Calculated properties

| Crystal | Space group | System | Functional | Remark | RPBE energy barrier for N$_2$ dissociation from the molecularly adsorbed state [eV] | DFT-RPBE transition state energy for dissociative chemisorption of N$_2$ [eV] | Dissociative chemisorption energy of N$_2$ with fragments on neighbouring sites at the RPBE level [eV] |
|---|---|---|---|---|---|---|---|
| Ta2TcB2 | Pmmn | (001) surface | RPBE | on (001), next to Tc | 1.06 | -0.10 | -1.16 |